DFT results

a-GeSbSe (atomic ratio Ge:Sb:Se = 14:23:63) was studied in r2SCAN+rVV10 (remark: a learned potential made the glass), where its vibrational contribution to the entropy at 300 K equals 5.14 k_B per atom and its energy of zero-point motion equals 25.0 meV atom⁻¹.
La2Ac3N4 (space group P-3m1) was studied in r2SCAN+rVV10, where its E_above_hull equals 6 meV atom⁻¹, its crystal binding energy relative to isolated atoms equals 5.66 eV atom⁻¹, its density of states at the Fermi level equals 0.26 per eV per atom, its bare electronic specific heat coefficient γ equals 5.49 mJ/(mol K²), its volumetric mass density equals 8.36 g/cm3 and its spin-orbit-corrected formation energy per atom equals -1.313 eV atom⁻¹.
Within r²SCAN, Ca2SrS3 (space group No. 71) is found to have a phonon entropy at 50 K of 11.4 J/(mol K), a phonon entropy at 100 K of 51.0 J/(mol K), a phonon entropy at 200 K of 127.2 J/(mol K), a phonon entropy at 298 K of 180.6 J/(mol K), a phonon entropy at 600 K of 281.4 J/(mol K) and a phonon entropy at 1000 K of 357.0 J/(mol K).
BiSn2Ba (space group No. 8) was studied in r2SCAN+rVV10, where its E_above_hull equals 33 meV atom⁻¹, its crystal binding energy relative to isolated atoms equals 3.47 eV atom⁻¹, its density of states at the Fermi level equals 0.45 per eV per atom, its bare electronic specific heat coefficient γ equals 4.24 mJ/(mol K²), its volumetric mass density equals 7.47 g/cm3 and its spin-orbit-corrected formation energy per atom equals -0.549 eV atom⁻¹.
amorphous Si55B23Al22 oxide was studied in r2SCAN+rVV10 (remark: a learned potential made the glass; the cells have voids), where its vibrational contribution to the entropy at 300 K equals 1.68 k_B per atom and its energy of zero-point motion equals 107 meV atom⁻¹.
Within PBEsol, marcasite-type FeSe2 is found to have a wavenumber of the lowest-lying optical phonon at the Brillouin zone centre (negative if imaginary) of 149.5 cm^-1, an average linear CTE at 300 K of 8.491 ppm/°C, a mode-averaged Grüneisen parameter at T = 300 K of 1.511, a heat capacity at 300 K under constant pressure of 68.25 J/(mol K) and a standard entropy at 298.15 K of 76.53 J/(mol K). When FeSe2 (Pnnm) is measured, the heat capacity is 72.96 J/(mol K) (marcasite, 298.68 K) and the standard entropy is 86.82 J/(mol K) (298 K).
Within r²SCAN, NiSbF (space group No. 59) is found to have an E_above_hull of 410 meV atom⁻¹, a crystal binding energy relative to isolated atoms of 3.53 eV atom⁻¹, a density of states at the Fermi level of 0.39 per eV per atom, a bare electronic specific heat coefficient γ of 2.76 mJ/(mol K²), a volumetric mass density of 7.52 g/cm3 and a spin-orbit-corrected formation energy per atom of -0.835 eV atom⁻¹.
GdScAu2Ge2 (space group P3m1) was studied in r²SCAN, where its E_above_hull equals 2 meV atom⁻¹, its crystal binding energy relative to isolated atoms equals 4.61 eV atom⁻¹, its density of states at the Fermi level equals 0.15 per eV per atom, its bare electronic specific heat coefficient γ equals 2.10 mJ/(mol K²), its volumetric mass density equals 10.27 g/cm3 and its spin-orbit-corrected formation energy per atom equals -0.856 eV atom⁻¹.
Cd3ZnSe4 (space group P-43m) was studied in PET-MAD, by thermodynamic integration, where its melting temperature T_m calculated with a foundation potential equals 1127 K, its heat of fusion by a universal potential equals 102.4 kJ/mol and its volume change on melting (universal potential) equals -0.2 %.
Within r²SCAN, Ir5Mg3B2 (space group No. 127) is found to have an E_above_hull of 12 meV atom⁻¹, a crystal binding energy relative to isolated atoms of 5.80 eV atom⁻¹, a density of states at the Fermi level of 0.29 per eV per atom, a bare electronic specific heat coefficient γ of 6.8 mJ/(mol K²), a volumetric mass density of 13.29 g/cm3 and a spin-orbit-corrected formation energy per atom of -0.465 eV atom⁻¹.
FeSn with Zn on 4 of 12 Sn sites was studied in r²SCAN, where its volume change on formation from the elements equals -1.85 %, its Δ_fH equals 0.0361 eV/atom and its energy above the convex hull of competing phases equals 0.037 eV/atom.
Within PBEsol+DMFT, Al4Ir5RuMo2 (space group No. 139) is found to have a Sommerfeld constant of 8.32 mJ/(mol K²).
SnAg2 (space group No. 139) was studied in r²SCAN, where its E_above_hull equals 83 meV atom⁻¹, its crystal binding energy relative to isolated atoms equals 2.92 eV atom⁻¹, its density of states at the Fermi level equals 0.31 per eV per atom, its bare electronic specific heat coefficient γ equals 2.22 mJ/(mol K²), its volumetric mass density equals 9.29 g/cm3 and its spin-orbit-corrected formation energy per atom equals 0.085 eV atom⁻¹.
La8Ge3Te4S (space group No. 166) was studied in r2SCAN+rVV10, where its E_above_hull equals 2 meV atom⁻¹, its crystal binding energy relative to isolated atoms equals 5.38 eV atom⁻¹, its density of states at the Fermi level equals 0.32 per eV per atom, its bare electronic specific heat coefficient γ equals 12.2 mJ/(mol K²), its volumetric mass density equals 6.13 g/cm3 and its spin-orbit-corrected formation energy per atom equals -1.681 eV atom⁻¹.
AlNbCu2 (space group No. 123) was studied in r²SCAN, where its E_above_hull equals 130 meV atom⁻¹, its crystal binding energy relative to isolated atoms equals 4.60 eV atom⁻¹, its density of states at the Fermi level equals 0.60 per eV per atom, its bare electronic specific heat coefficient γ equals 5.68 mJ/(mol K²) and its volumetric mass density equals 7.43 g/cm3.
L12 Rh3Nb was studied in r²SCAN, where its isobaric heat capacity at 300 K equals 97.2 J/(mol K), its specific heat c at T = 300 K equals 0.242 J/(g K) and its C_el equals 1.6 J/(mol K).
Within r²SCAN, Fe8MgY3 (space group No. 160) is found to have an E_above_hull of 89 meV atom⁻¹, a crystal binding energy relative to isolated atoms of 4.23 eV atom⁻¹, a density of states at the Fermi level of 0.64 per eV per atom, a bare electronic specific heat coefficient γ of 18.1 mJ/(mol K²) and a volumetric mass density of 6.31 g/cm3.
Within PBEsol+DMFT, RuCa3S6 (space group No. 167) is found to have a Sommerfeld constant of 14.72 mJ/(mol K²).
Within r²SCAN, BaCaPt2Sn2 (space group P-3m1) is found to have an E_above_hull of 70 meV atom⁻¹, a crystal binding energy relative to isolated atoms of 4.58 eV atom⁻¹, a density of states at the Fermi level of 0.70 per eV per atom, a bare electronic specific heat coefficient γ of 9.84 mJ/(mol K²), a volumetric mass density of 8.63 g/cm3 and a spin-orbit-corrected formation energy per atom of -0.888 eV atom⁻¹.
Within r²SCAN, Pt8GaSi2 (space group C2/m) is found to have an E_above_hull of 77 meV atom⁻¹, a crystal binding energy relative to isolated atoms of 5.77 eV atom⁻¹, a density of states at the Fermi level of 0.37 per eV per atom, a bare electronic specific heat coefficient γ of 9.6 mJ/(mol K²), a volumetric mass density of 15.73 g/cm3 and a spin-orbit-corrected formation energy per atom of -0.495 eV atom⁻¹.
Within r²SCAN, PN2H (space group No. 19) is found to have a phonon entropy at 50 K of 1.2 J/(mol K), a phonon entropy at 100 K of 5.6 J/(mol K), a phonon entropy at 200 K of 20.0 J/(mol K), a phonon entropy at 298 K of 35.6 J/(mol K), a phonon entropy at 600 K of 77.2 J/(mol K) and a phonon entropy at 1000 K of 117.6 J/(mol K).
Within r²SCAN, Ca2LaAg (space group P4mm) is found to have an E_above_hull of 55 meV atom⁻¹, a crystal binding energy relative to isolated atoms of 2.86 eV atom⁻¹, a density of states at the Fermi level of 0.83 per eV per atom, a bare electronic specific heat coefficient γ of 7.84 mJ/(mol K²) and a volumetric mass density of 3.96 g/cm3.
Within PBEsol+DMFT, NbTe4 (space group P4/mcc) is found to have a Sommerfeld constant of 3.170 mJ/(mol K²).
A (100)-oriented surface of CoRhP (space group No. 129) (3.5 Å film) was studied in PBEsol+DMFT, where its Sommerfeld constant equals 14.445 mJ/(mol K²).
TcHgF5 (space group No. 15) was studied in r²SCAN, where its E_above_hull equals 98 meV atom⁻¹, its crystal binding energy relative to isolated atoms equals 3.57 eV atom⁻¹, its density of states at the Fermi level equals 0.14 per eV per atom, its bare electronic specific heat coefficient γ equals 2.31 mJ/(mol K²), its volumetric mass density equals 6.09 g/cm3 and its spin-orbit-corrected formation energy per atom equals -1.974 eV atom⁻¹.
NiAu4Ag (space group P4/mmm) was studied in PBEsol+DMFT, where its Sommerfeld constant equals 9.660 mJ/(mol K²).
Zn3NiNb2 (space group No. 194) was studied in r²SCAN, where its E_above_hull equals 35 meV atom⁻¹, its crystal binding energy relative to isolated atoms equals 3.86 eV atom⁻¹, its density of states at the Fermi level equals 0.67 per eV per atom, its bare electronic specific heat coefficient γ equals 9.42 mJ/(mol K²) and its volumetric mass density equals 8.59 g/cm3.
Within r²SCAN, Al2InAuBa (space group No. 107) is found to have an E_above_hull of 41 meV atom⁻¹, a crystal binding energy relative to isolated atoms of 3.55 eV atom⁻¹, a density of states at the Fermi level of 0.38 per eV per atom, a bare electronic specific heat coefficient γ of 4.50 mJ/(mol K²), a volumetric mass density of 6.82 g/cm3 and a spin-orbit-corrected formation energy per atom of -0.561 eV atom⁻¹.
Within r²SCAN, GaAu4La2Ge3 (space group No. 115) is found to have an E_above_hull of 0.0 meV atom⁻¹, a crystal binding energy relative to isolated atoms of 4.29 eV atom⁻¹, a density of states at the Fermi level of 0.37 per eV per atom, a bare electronic specific heat coefficient γ of 8.8 mJ/(mol K²), a volumetric mass density of 10.74 g/cm3 and a spin-orbit-corrected formation energy per atom of -0.712 eV atom⁻¹.
Within r²SCAN, orthorhombic TiGd2O5 is found to have a phonon entropy at 50 K of 11.2 J/(mol K), a phonon entropy at 100 K of 41.6 J/(mol K), a phonon entropy at 200 K of 108.8 J/(mol K), a phonon entropy at 298 K of 164.8 J/(mol K), a phonon entropy at 600 K of 286.4 J/(mol K) and a phonon entropy at 1000 K of 384.0 J/(mol K).
Within r²SCAN, Rh6SrSiAs3 (space group No. 187) is found to have an E_above_hull of 0.0 meV atom⁻¹, a crystal binding energy relative to isolated atoms of 5.13 eV atom⁻¹, a density of states at the Fermi level of 0.43 per eV per atom, a bare electronic specific heat coefficient γ of 11.1 mJ/(mol K²) and a volumetric mass density of 9.34 g/cm3.
Y4CSe (space group No. 15) was studied in r²SCAN, where its E_above_hull equals 76 meV atom⁻¹, its crystal binding energy relative to isolated atoms equals 5.30 eV atom⁻¹, its density of states at the Fermi level equals 0.55 per eV per atom, its bare electronic specific heat coefficient γ equals 7.68 mJ/(mol K²) and its volumetric mass density equals 4.80 g/cm3.